HSE06 predicts that cubic Zn4P6N12S (I-43m) has a theoretical energy band gap of 5.83 eV. PBEsol predicts that tetragonal Ni5Ga4Al (1 1 0) (P4/mmm) (film 8.2 angstroms in thickness) has a work function φ of 4.83 eV. r2SCAN+rVV10 gives orthorhombic BaCoPuSe3 (Cmcm) a volume per atom of 26.3 Å³ per atom. r2SCAN with spin–orbit coupling gives p-type carriers in kesterite-type Cu2ZnGeTe4 (remark: The undoped crystal's own electrons and holes change the coefficient by 10 μV/K or more up to 10²⁰ per cm³ at 300 K, up to 10²⁰ at 600 K and up to 10²⁰ at 900 K, and the second set's often at heavier doping and lower temperature too. Those values, of which some even have their sign reversed, hang on the overlap, and on giving electrons and holes the same relaxation time. r2SCAN can close a real gap. HSE06 gives these bands a gap of 0.37 eV) a Seebeck coefficient at 300 K and a carrier concentration of 1e+18 cm⁻³ of -13 μV/K, a Seebeck coefficient at 300 K and a carrier concentration of 1e+19 cm⁻³ of 3 μV/K, a Seebeck coefficient at 300 K and a carrier concentration of 1e+20 cm⁻³ of 71 μV/K and a Seebeck coefficient at 300 K and a carrier concentration of 1e+21 cm⁻³ of 33 μV/K.